Computed values

r2SCAN + SOC gives ScAlCO [P6$_{3}$mc] a undoped conductivity over relaxation time (900 K) of 0.0016 ×10¹⁸ per Ω m s.